Formula & Space group & Method & net magnetic moment μ [Bohr magnetons per atom] \\
\hline
V3Pd7PH4 & Pmmm & GGA-PBEsol & 0.20 \\